RuAsTe (space group P21/c, monoclinic), absolute temperature 600 K by r2SCAN → κ_lat (a axis) 8.8 W/(m·K), lattice thermal conductivity κl in the b direction 9.3 W/(m·K), κph ∥ c 9.6 W/(m·K)
AgNbO4 (space group P1) by r2SCAN → atomic volume 12.8 Å³ per atom
molybdenite (molybdenum disulfide) (space group P63/mmc, hexagonal), Pd at an interstitial site, growth conditions giving the lowest defect formation energy by r2SCAN+rVV10 with HSE06 band edges (remark: further charges may be stable) → defect formation energy ΔHD,q (q = +2, EF = EV) 1.74 eV, defect formation energy ΔHD,q (q = +1, EF = EV) 1.36 eV, defect formation energy ΔHD,q (q = 0, EF = EV) 1.20 eV
MgAu6Zn12 (space group R-3, rhombohedral) by r2SCAN → EFG Vzz (Mg) 1.33 ×10²¹ V/m², Mg quadrupolar asymmetry parameter ηQ 0.00, modulus of the magnesium nuclear quadrupole coupling e²Qq/h 6.38 MHz, highest zero-field quadrupole resonance frequency of the Mg nuclei 1.91 MHz
Ag2MgAsS4 (space group I-4) by r2SCAN → calculated bandgap energy 0.00 eV
V6CrAl (space group Amm2, orthorhombic) by r2SCAN → D_calc 6.04 g/cc
BaCaMgAsP (space group Cmc21, orthorhombic) by r2SCAN + SOC (remark: The undoped crystal's own electrons and holes change the coefficient by 10 μV/K or more up to 10¹⁸ per cm³ at 900 K, and the second set's often at heavier doping and lower temperature too. Those values hang on the gap, and on giving electrons and holes the same relaxation time. r2SCAN usually makes a gap too narrow. HSE06 gives these bands a gap of 1.29 eV) → S_undoped(600 K) -210 μV/K, S_undoped(900 K) -174 μV/K
monoclinic barium magnesium disilicate, absolute temperature 300 K by r2SCAN → frequency at 50% cumulative lattice thermal conductivity 53 1/cm, frequency at 90% cumulative lattice thermal conductivity 354 1/cm
Sc5InN6 (space group P4/mmm, tetragonal) by PBEsol → atomic volume 11.4 Å³ per atom
cubic ZnGa2O4 (100)/cubic ZnCr2O4 (100) interface by r2SCAN+rVV10 → shortest interatomic distance across the interface 1.96 angstrom, interface dipole Δ 0.337 eV
O0.625Al0.25Hf0.125 glass, Al on the Hf site, avg. over sites by HSE06 (remark: this method missed its lab check; a learned potential made the glass; only 3 of 6 sites gave a value) → Et − EV, vertical transition 0 → -1 3.26 eV, Ec − E_vert(0→-1) 2.60 eV
Ba2GeS4 (space group Pnma, orthorhombic) by r2SCAN+rVV10 shifted to the HSE06 gap → refractive index along the a axis at 589 nm 2.36, index of refraction for b-polarized light (589 nm) 2.36, nc(589 nm) 2.29